Calculated properties

Q: What does r²SCAN give for LiCa3ErO5 (space group C2) (remark: 4f moments left out)?
A: The total magnetic moment is 0.00 μB/formula unit.

Task: estimate the r²SCAN result for Tm₂Mg₃Ru (space group #123) (remark: 4f moments left out).
Answer: magnetic moment per formula unit 0.00 μB

Q: What does r2SCAN+rVV10 give for Ba₄BiSe₂ (space group #141)?
A: The net magnetic moment is 0.9 μB per formula unit.

Task: estimate the GGA-PBEsol result for TiCrIr₆ (space group #123).
Answer: magnetic moment per formula unit 0.49 μB

Q: What does WC give for FeCoIn (space group #156) (remark: another spin order may be lower)?
A: The magnetic moment is 3.34 μB per formula unit.

Task: estimate the r2SCAN+U result for cobalt pyroborate (Co₂B₂O₅) (space group #2).
Answer: magnetic moment per formula unit 0.00 μB

Task: estimate the r2SCAN+U result for columbite-type nickel metavanadate (remark: the magnetic order is undecided).
Answer: magnetic moment 2.00 μB per formula unit

Q: What does HSEsol give for Cs₂GaAlTe₄ (space group #5)?
A: The net magnetic moment is 0.00 μB per formula unit.

Task: estimate the PBE+U result for GdFe₉Ge₂ (space group #141) (remark: another spin order may be lower).
Answer: magnetic moment 11.62 μB/formula unit

Q: What does AM05 give for TiAl₅TaFe₂ (space group #8) (remark: another spin order may be lower)?
A: The total magnetization per formula unit is 1.77 μ_B.

Task: estimate the LDA result for Tl₂CuNiCl₆ (space group #164) (remark: another spin order may be lower).
Answer: net magnetic moment 1.00 μB per formula unit

Task: estimate the r²SCAN result for Na₃Np₃HfS₈ (space group #166).
Answer: total spin moment 12.0 μB per formula unit

Task: estimate the r2SCAN+rVV10 result for BiScS₂ (space group #15).
Answer: total spin moment 0.00 μB per formula unit

Q: What does AM05 give for MnPtNi₂ (space group #119) (remark: other calculations of this phase find no net moment)?
A: The total spin moment is 4.13 μB/formula unit.

Q: What does r²SCAN give for Mn₁₂Ge₅ (space group #155) (remark: the magnetic order is undecided)?
A: The net moment per formula unit is 7.44 μB.

Task: estimate the r²SCAN result for Fe₂CoGaC (space group #12).
Answer: magnetic moment 0.00 μB/formula unit

Q: What does r²SCAN give for Co₂HfGa (space group #225)?
A: The magnetic moment is 0.00 μB per formula unit.

Task: estimate the r²SCAN result for Sc₂HfGe₃ (space group #63).
Answer: total spin moment per formula unit 0.00 μB

Q: What does r²SCAN give for barium aluminate (BaAl₂O₄) (space group #82)?
A: The net magnetic moment is 0.00 μB/formula unit.

Q: What does r²SCAN give for Sr₂CrO₃ (space group #71) (remark: other calculations of this phase find no net moment)?
A: The magnetic moment is 3.99 μB per formula unit.

Task: estimate the r²SCAN result for UTa₄C₅ (space group #87).
Answer: net moment per formula unit 0.00 μB

Task: estimate the r²SCAN result for LiAg₂IrF₆ (space group #148).
Answer: magnetic moment 0.00 μB per formula unit

Task: estimate the r²SCAN result for Mn₃SnN (space group #166).
Answer: net magnetic moment 0.00 μB per formula unit

Task: estimate the GGA-PBE result for Mo₃Mn₅Ni₃Al (space group #156).
Answer: net magnetic moment 0.49 μB/formula unit

Q: What does r²SCAN give for Co₃Ni₂CuTe₂ (space group #156)?
A: The magnetic moment is 0.00 μB per formula unit.

Q: What does r²SCAN give for BiInHf₂O₈ (space group #3)?
A: The total spin moment is 0.00 μB/formula unit.

Q: What does r2SCAN+rVV10 give for Na₃Ce₃ThS₈ (space group #166)?
A: The net magnetic moment is 1.00 μB per formula unit.

Q: What does HSEsol give for α-calcium pentafluoroaluminate?
A: The total magnetic moment is 0.00 μB/formula unit.

Q: What does r2SCAN+rVV10 give for ZnSnSbP (space group #24)?
A: The total magnetic moment is 0.00 μB/formula unit.

Task: estimate the GGA-PBEsol result for Mg2NbRhH4 (space group P4/mmm).
Answer: magnetic moment 0.00 μB/formula unit

Q: What does r²SCAN give for Zr₈Fe₂Zn (space group #12)?
A: The magnetic moment per formula unit is 0.00 μB.

Q: What does r2SCAN+SOC give for TiZrVSe₆ (space group #146) (remark: another spin order may be lower)?
A: The net magnetic moment is 1.16 μB per formula unit.